Calculated properties

| formula | space group | case | method | remark | result |
|---|---|---|---|---|---|
| AlH5 | P2/m | - | r2SCAN with spin–orbit coupling | - | valence spin splitting 0.00 meV; valence spin splitting coefficient α 0.00 eV Å; conduction spin splitting 0.00 meV; conduction spin splitting coefficient α 0.00 eV Å |
| Na2TlBiCl6 | R3 | - | r2SCAN+rVV10 | - | theoretical band gap 4.04 eV |
| Fr2Ga2Sb2O7 | P-3m1 | - | r²SCAN | - | field gradient Vzz (Sb) -31.9 ×10²¹ V/m²; field gradient's asymmetry (Sb) 0.00; quadrupole coupling size (Sb) 419 MHz; highest NQR line (Sb) 126 MHz |
| MgMoRu2 | Fm-3m | - | r²SCAN | - | colour CIELAB (L*) 85; colour CIELAB (a*) -1; colour CIELAB (b*) -2; colour CIELAB (C*) 2 |
| C7H13CoN6 | P21/m | - | r2SCAN+rVV10 | - | elastic constant (C44) 4.5 GPa; elastic constant (C55) 7.1 GPa; elastic constant (C66) 0.8 GPa; elastic constant (C15) 4.2 GPa; elastic constant (C25) 1.8 GPa; elastic constant (C35) -0.3 GPa |
| ZnRuO4 | P2/c | at 300 kelvin | r²SCAN | - | median speed (heat carriers along the best direction) 2.6 km/s; median lifetime (heat carriers along the best direction) 4.8 ps |
| Rb2LiMnH6 | P-3m1 | - | r²SCAN | - | density 2.700 g/cm³; mean distance to the nearest neighbour 1.962 Å; lattice constant a 5.904 Å; lattice constant c 4.866 Å; mean distance from Rb to its 9 nearest neighbours 2.995 Å |
| CsBrF | I4/mmm | - | HSE | - | theoretical band gap 3.85 eV |
| FrCo3O6 | C2/m | - | r2SCAN+U | - | distance to the next valence band of its spin 0.00 eV |
| Ga2AlP3 | C222 | - | GGA-PBEsol | - | hole mass (harmonic mean over directions) 0.254 m_e |
| Ga2SnSe4 | Cccm | V_Se, 8l site at (0.23, 0.92, 0), under the defect's most favorable growth conditions | r2SCAN+rVV10 with HSE06 band edges | further charges may be stable; The perfect crystal gains by a distortion that a defect or a carrier set off in another calculation, so it is probably unstable at 0 K, and these numbers are for the undistorted form | formation energy with Fermi level in mid gap 1.43 eV |
| Ba2CdUO6 | Fm-3m | - | r²SCAN | - | shear modulus 49.4 GPa; Young's modulus 129 GPa; Poisson ratio 0.31; density 7.40 g/cm³; hydrostatic bulk modulus 115 GPa; universal anisotropy index 0.03 |
| Mn2GaC MAX phase | P63/mmc | - | PBEsol+DMFT at 600 K with a fixed double counting | - | magnetic ions' share of the states at the poorer edge of the gap by DMFT, taken as 0 if there is no gap or a wide band sets it 0.00 % |
| Sr3AgFe2O8 | Pmm2 | - | r2SCAN+U | - | states at the Fermi level per eV per atom of its element (Ag 4d) 0.18; states at the Fermi level per eV per atom of its element (Sr 4d) 0.004; states at the Fermi level per eV per atom of its element (Fe 3d) 0.13; states at the Fermi level per eV per atom of its element (O 2p) 0.12 |
| Mg2CdZnTe4 | I-4 | carriers: holes | HSE06 with spin-orbit coupling where it matters, averaged at 300 K, over all directions | - | mean hole mass in HSE06 0.69 mₑ |
| Al8BC5 | R-3m | - | r²SCAN | - | states at the Fermi level per eV per atom of its element (Al 3p) 0.041; states at the Fermi level per eV per atom of its element (B 2p) 0.61; states at the Fermi level per eV per atom of its element (C 2p) 0.41 |
| Rb2Ba2AsSb | P4mm | - | PET-MAD-S 1.6 (machine-learned potential) | - | formation energy -0.95 eV/atom |
| La2Pt6SnSi | Pmmn | tin-119 Mössbauer spectra | r²SCAN | - | isomer shift against CaSnO3 or SnO2 (Sn) 1.56 mm/s; quadrupole splitting (Sn) -0.53 mm/s; field gradient Vzz (Sn) 6.24 ×10²¹ V/m²; field gradient's asymmetry (Sn) 0.37 |
| NbMn4Zn | F-43m | - | r²SCAN | - | largest spin moment within a sphere 2.50 μB; best other order less best altermagnet -66 meV per magnetic atom |
| GdWO4Cl | C2/m | - | r²SCAN | - | bulk modulus 74 GPa |
| Mg2CdZnS4 | P-4m2 | - | TM | - | formation energy -1.07 eV/atom |
| Cd2Mg6S5Te3 | P3m1 | (0001)-plane biaxial strain: -0.5% | B3LYP | - | theoretical band gap 1.71 eV |
| KIr2As2 | I4/mmm | - | r²SCAN | - | interband ε2 (0.5 eV) 0.45; interband ε2 (0.75 eV) 0.80; interband ε2 (1 eV) 2.1; interband ε2 (1.25 eV) 5.2; interband ε2 (1.5 eV) 8.0; interband ε2 (2 eV) 8.9 |
| GaAlBP3 | Imm2 | - | rSCAN | - | hole mass (harmonic mean over directions) 0.290 m_e |
| SrAg2AsS4 | I222 | - | r²SCAN | - | field gradient Vzz (Ag) -12.5 ×10²¹ V/m²; field gradient's asymmetry (Ag) 0.86; field gradient Vzz (Sr) -2.91 ×10²¹ V/m²; field gradient's asymmetry (Sr) 0.22; quadrupole coupling size (Sr) 21.4 MHz; highest NQR line (Sr) 3.56 MHz |
| CaZnP | C2/m | - | GGA-PBEsol | doubtful | mean electronic relative permittivity 11.61; long-wavelength refractive index (mean over directions) 3.407 |
| Y3Cu2PdIn3 | P-62m | - | GGA-PBEsol | doubtful | energy of mixing from YCuIn and YPdIn in the P-62m structure 14.58 meV/atom |
| Ba4MgSi2N6 (010) surface | Fddd | outermost layer N, subsurface Ba4MgSi2N4, from the bulk band edges | r²SCAN | - | surface electron affinity 0.84 eV |
| La2Co3PdAs4 | P-4m2 | - | r²SCAN | - | plasma frequency 2.77 eV; rms Fermi velocity 3.75 ×10⁵ m/s; resistivity times mean free path 26.7 ×10⁻¹⁶ Ω m²; lowest plasma frequency 2.27 eV; highest plasma frequency 3.00 eV; resistivity times mean free path along best axis 22.8 ×10⁻¹⁶ Ω m² |
| Ge3O4 (010) surface | Pbam | thickness t = 20.9 Å | HSE | - | surface electron affinity 3.58 eV |
| Sm3Si6N11 | P4bm | - | r²SCAN | signs depend on the cell's orientation | Pockels coefficient (r13) -1.90 pm/V; Pockels coefficient (r33) -1.16 pm/V; Pockels coefficient (r51) -0.63 pm/V |
| Rb2Fe2Br7 | P1 | - | r2SCAN+U+rVV10 | - | energy above hull 59 meV/atom; density 3.69 g/cm³ |